We ran r2SCAN meta-GGA on K₂Ag₂Au (space group Immm, no. 71) and found that its E above hull is 18 meV per atom, its cohesive energy is 2.30 eV/atom, its density of states at the Fermi energy is 0.23 per eV per atom, its bare linear specific-heat coefficient γ_b is 2.70 mJ/(mol K²), its D_calc is 5.80 g cm⁻³ and its SOC-corrected formation energy is -0.118 eV/atom.
We ran r2SCAN meta-GGA on Ca₂Au₄Zn₃Ge (space group P4̄m2, no. 115) and found that its E above hull is 62 meV per atom, its cohesive energy is 3.12 eV/atom, its density of states at the Fermi energy is 0.37 per eV per atom, its bare linear specific-heat coefficient γ_b is 8.8 mJ/(mol K²), its D_calc is 9.36 g cm⁻³ and its SOC-corrected formation energy is -0.519 eV/atom.
When Tb2SnS5 (space group Pbam) is calculated with r2SCAN meta-GGA, the 50 K vibrational entropy is 24.0 J/(mol K), the 100 K vibrational entropy is 77.6 J/(mol K), the 200 K vibrational entropy is 176.0 J/(mol K), the 298 K vibrational entropy is 246.4 J/(mol K), the 600 K vibrational entropy is 379.2 J/(mol K) and the 1000 K vibrational entropy is 480.0 J/(mol K).
We ran r²SCAN+U, harmonic, at constant volume on TlCuO (space group C2/c, no. 15) and found that its phonon heat capacity at 298 K in the harmonic approximation (r2SCAN+U) is 66.3 J/(mol K).
When HfPtSi (space group F4̄3m, no. 216) is calculated with DFT (PBEsol), the lowest zone-centre optic mode frequency (negative when imaginary) is 184.6 1/cm, the average linear CTE at room temperature is 6.157 ppm/K, the Grüneisen parameter at room temperature is 1.567, the Cp (300 K) is 69.81 J/(mol K), the S_298.15 is 94.05 J/(mol K) and the average high-frequency dielectric constant is 15.31.
We ran r2SCAN meta-GGA on Nb₅Ga₄ (space group P6₃/mcm, no. 193) and found that its 50 K vibrational entropy is 20.7 J/(mol K), its 100 K vibrational entropy is 82.8 J/(mol K), its 200 K vibrational entropy is 198.0 J/(mol K), its 298 K vibrational entropy is 278.1 J/(mol K), its 600 K vibrational entropy is 429.3 J/(mol K) and its 1000 K vibrational entropy is 542.7 J/(mol K).
When CaY3Co (space group C2/m) is calculated with r2SCAN meta-GGA, the E above hull is 63 meV per atom, the cohesive energy is 3.82 eV/atom, the density of states at the Fermi energy is 0.65 per eV per atom, the bare linear specific-heat coefficient γ_b is 7.70 mJ/(mol K²) and the D_calc is 3.99 g cm⁻³.
When LuRhH₆ (space group R3̄m, no. 166) is calculated with DFT (PBEsol), the S_298.15 is 117.28 J/(mol K).
When CaPuPd₂P₂ (space group P3̄m1, no. 164) is calculated with r2SCAN meta-GGA, the E above hull is 0.0 meV per atom, the cohesive energy is 4.56 eV/atom, the density of states at the Fermi energy is 0.71 per eV per atom, the bare linear specific-heat coefficient γ_b is 10.08 mJ/(mol K²), the D_calc is 7.94 g cm⁻³ and the SOC-corrected formation energy is -1.177 eV/atom.
When ordered Sr₀.₅Ca₀.₅Au₂ (space group Immm, no. 71) is calculated with r2SCAN meta-GGA, the E above hull is 15 meV per atom, the cohesive energy is 3.69 eV/atom, the density of states at the Fermi energy is 0.29 per eV per atom, the bare linear specific-heat coefficient γ_b is 2.07 mJ/(mol K²), the D_calc is 10.55 g cm⁻³ and the SOC-corrected formation energy is -0.755 eV/atom.
When bulk Ni₃Sn₄ is calculated with r2SCAN meta-GGA, the (V_compound − V_elements)/V_elements is -12.5 %, the formation enthalpy is -165.2 kJ/mol, the E_hull (compound itself excluded from the hull) is -7.7 kJ/mol, the modulus of elasticity is 142 GPa, the bulk modulus is 112 GPa and the shear modulus G is 55 GPa.
We ran PBEsol+DMFT on MnAlSi(001) surface (space group P4/nmm, no. 129) (22.8-Å-thick slab) and found that its coefficient of the T-linear term in the electronic heat capacity is 33.51 mJ/(mol K²).
We ran r2SCAN meta-GGA on isokite (CaMg(PO₄)F) and found that its 50 K vibrational entropy is 8.0 J/(mol K), its 100 K vibrational entropy is 32.0 J/(mol K), its 200 K vibrational entropy is 87.2 J/(mol K), its 298 K vibrational entropy is 136.0 J/(mol K), its 600 K vibrational entropy is 248.0 J/(mol K) and its 1000 K vibrational entropy is 341.6 J/(mol K).
We ran PBEsol+DMFT on TiVO₄ (space group I4₁md, no. 109) and found that its coefficient of the T-linear term in the electronic heat capacity is 42.222 mJ/(mol K²).
We ran PBEsol+DMFT on Co₃Ga₂Ge (space group Cmmm, no. 65) (+3.6% shear deformation between [100] and [001]) and found that its coefficient of the T-linear term in the electronic heat capacity is 33.114 mJ/(mol K²).
When YNi7O12 (space group Im-3) is calculated with r²SCAN+U, the E above hull is 72 meV per atom, the density of states at the Fermi energy is 0.15 per eV per atom, the bare linear specific-heat coefficient γ_b is 7.2 mJ/(mol K²) and the D_calc is 6.18 g cm⁻³.
We ran r²SCAN+rVV10 on a-Ge₀.₂₂Se₀.₇₈ (remark: a learned potential made the glass) and found that its phonon contribution to the entropy at room temperature is 4.94 k_B per atom and its ZPE is 27.7 meV per atom.
When BaMn2O(PO4)2 (space group C2) is calculated with r²SCAN+U, quasi-harmonic to first order, at constant pressure, with the electrons' part, if any, the C_p(300 K) from r2SCAN+U is 239 J/(mol K).
When Sr3Ga3TaSi2O14 (space group P321) is calculated with r2SCAN meta-GGA, the 50 K vibrational entropy is 34 J/(mol K), the 100 K vibrational entropy is 126 J/(mol K), the 200 K vibrational entropy is 306 J/(mol K), the 298 K vibrational entropy is 458 J/(mol K), the 600 K vibrational entropy is 789 J/(mol K) and the 1000 K vibrational entropy is 1063 J/(mol K).
When La₂RhSe (space group Cmcm, no. 63) is calculated with r²SCAN+rVV10, the E above hull is 75 meV per atom, the cohesive energy is 5.70 eV/atom, the density of states at the Fermi energy is 0.77 per eV per atom, the bare linear specific-heat coefficient γ_b is 7.24 mJ/(mol K²) and the D_calc is 7.28 g cm⁻³.
When Sr₂TiO₃F₂ (space group P4/nmm, no. 129) is calculated with r2SCAN meta-GGA, the 50 K vibrational entropy is 13.6 J/(mol K), the 100 K vibrational entropy is 52.0 J/(mol K), the 200 K vibrational entropy is 128.8 J/(mol K), the 298 K vibrational entropy is 189.6 J/(mol K), the 600 K vibrational entropy is 315.2 J/(mol K) and the 1000 K vibrational entropy is 413.6 J/(mol K).
When Rh₂HfAl (space group P4/mmm, no. 123) is calculated with r2SCAN meta-GGA, the E above hull is 79 meV per atom, the cohesive energy is 6.22 eV/atom, the density of states at the Fermi energy is 0.41 per eV per atom, the bare linear specific-heat coefficient γ_b is 3.84 mJ/(mol K²), the D_calc is 11.08 g cm⁻³ and the SOC-corrected formation energy is -1.018 eV/atom.
When Hf₃FeSi₃ (space group C2/m, no. 12) is calculated with r2SCAN meta-GGA, the E above hull is 8 meV per atom, the cohesive energy is 6.17 eV/atom, the density of states at the Fermi energy is 0.41 per eV per atom, the bare linear specific-heat coefficient γ_b is 6.72 mJ/(mol K²), the D_calc is 10.01 g cm⁻³ and the SOC-corrected formation energy is -0.778 eV/atom.
When Ba₃La₃Cu₆O₁₄ (space group Fmm2, no. 42) is calculated with r2SCAN meta-GGA, the E above hull is 12 meV per atom, the cohesive energy is 5.25 eV/atom, the density of states at the Fermi energy is 0.06 per eV per atom, the bare linear specific-heat coefficient γ_b is 3.6 mJ/(mol K²) and the D_calc is 6.74 g cm⁻³.
We ran PET-OMAD-S (machine-learned potential) on CaBeSe2 (space group Cm) and found that its lowest zone-centre optic mode frequency (negative when imaginary) is 59.60 1/cm, its average linear CTE at room temperature is 10.27 ppm/K, its Grüneisen parameter at room temperature is 0.808, its Cp (300 K) is 89.72 J/(mol K) and its S_298.15 is 126.48 J/(mol K).
We ran PET-MAD, harmonic, at constant volume, on a structure that the potential relaxed and DFT didn't on Nb₅Si₂ (space group P2₁/m, no. 11) and found that its harmonic heat capacity at 298 K by a learned potential is 156.1 J/(mol K).
When Ba₂CrO₄ (space group P2₁/c, no. 14) is calculated with r²SCAN+U, the constant-volume heat capacity (Cv, 50 K) is 44.1 J/(mol K), the constant-volume heat capacity (Cv, 100 K) is 86.8 J/(mol K), the constant-volume heat capacity (Cv, 200 K) is 126.0 J/(mol K), the constant-volume heat capacity (Cv, 298 K) is 144.9 J/(mol K), the constant-volume heat capacity (Cv, 600 K) is 165.2 J/(mol K) and the constant-volume heat capacity (Cv, 1000 K) is 170.8 J/(mol K).
When Ba₈CuGa₂ (space group C2/m, no. 12) is calculated with r2SCAN meta-GGA, the E above hull is 34 meV per atom, the cohesive energy is 2.51 eV/atom, the density of states at the Fermi energy is 0.63 per eV per atom, the bare linear specific-heat coefficient γ_b is 16.3 mJ/(mol K²) and the D_calc is 4.53 g cm⁻³.
We ran r2SCAN meta-GGA on Sr₂AgGe (space group P2₁/m, no. 11) and found that its E above hull is 56 meV per atom, its cohesive energy is 3.06 eV/atom, its density of states at the Fermi energy is 0.62 per eV per atom, its bare linear specific-heat coefficient γ_b is 5.84 mJ/(mol K²) and its D_calc is 4.85 g cm⁻³.
When Sc₂Zr₂Zn (space group I4/mmm, no. 139) is calculated with r2SCAN meta-GGA, the E above hull is 50 meV per atom, the cohesive energy is 4.31 eV/atom, the density of states at the Fermi energy is 1.03 per eV per atom, the bare linear specific-heat coefficient γ_b is 12.10 mJ/(mol K²) and the D_calc is 5.19 g cm⁻³.
When CaPd₅B₂ (space group Immm, no. 71) is calculated with r2SCAN meta-GGA, the E above hull is 106 meV per atom, the cohesive energy is 4.77 eV/atom, the density of states at the Fermi energy is 0.19 per eV per atom, the bare linear specific-heat coefficient γ_b is 3.60 mJ/(mol K²) and the D_calc is 8.56 g cm⁻³.
We ran PBEsol+DMFT on Y₂TiMoCSi₂ (space group Cm, no. 8) (Cm configuration, 33% heteroatomic pairs) and found that its coefficient of the T-linear term in the electronic heat capacity is 18.564 mJ/(mol K²).